Computed values

## Cs2K2OAt2 (space group I4/mmm), using the Cs2Rb2OAt2 cell parameters
SG4 results
remark: doubtful
mean electronic relative permittivity: 3.230
long-wavelength refractive index (mean over directions): 1.797

## In2GaAl2N5 (space group I-4m2)
PBEsol results
remark: doubtful
mean electronic relative permittivity: 6.469
long-wavelength refractive index (mean over directions): 2.543

## Sc2S2Te (space group Immm)
PBEsol results
remark: doubtful
mean electronic relative permittivity: 10.99
mean lattice thermal conductivity at 300 K: 5.316 W/(m K)
mean lattice thermal conductivity at 300 K with a single isotope of each element: 5.360 W/(m K)
long-wavelength refractive index (mean over directions): 3.316

## Sr2BaCaMg2P2As2 (space group Cm)
PBEsol results
remark: doubtful
mean electronic relative permittivity: 8.837
long-wavelength refractive index (mean over directions): 2.973